Simulation summary

Compound & Space group & Case & Functional & Result \\
\hline
Mg-Rh-In compound MgRh$_{2}$In & No. 225 & - & DFT (r2SCAN) & interband ε2 (3 eV) 9.8; interband ε2 (5 eV) 7.1 \\
C$_{4}$H$_{6}$I$_{2}$N$_{2}$Zn & No. 63 & under 8 GPa pressure & r2SCAN+D3(BJ) & theoretical band gap 3.20 eV \\